Calculated properties

We ran DFT (PBE) on RbLiTeO3 (R3, no. 146) and found that its cell volume V (hexagonal axes, 18 atoms) is 411.5 Å³.
We ran MACE-MPA-0 (machine-learned potential) on TaW3Ni2 (Cmmm, no. 65) and found that its volume of the unit cell is 174.8 Å³ and its number of formula units Z is 2.
When MoTlOI4 (C2, no. 5) is calculated with rVV10 (remark: not the ground state), the cell volume (14 atoms) is 449.6 Å³ and the volume per atom is 32.12 Å³.
We ran N12 on HfPdAl2 (P4/mmm, no. 123) and found that its volume of the conventional unit cell is 64.61 Å³ and its number of formula units Z is 1.
We ran DFT (PBEsol) on Si6Ge5Sn (P3m1, no. 156) and found that its unit cell volume is 266.4 Å³ and its number of atoms in the cell is 12.
We ran WC on Cd5MgSSe5 (R3) and found that its unit cell volume (hexagonal axes, 36 atoms) is 973.9 Å³ and its volume per atom is 27.05 Å³.
We ran r2SCAN meta-GGA on AlAsO4 (Cmmm) and found that its unit cell volume is 107.4 Å³ and its number of formula units Z is 2.
When ScCu2 (I4/mmm, no. 139) is calculated with DFT (PBE), the volume of the conventional unit cell is 91.34 Å³, the number of formula units Z is 2 and the volume per atom is 15.22 Å³.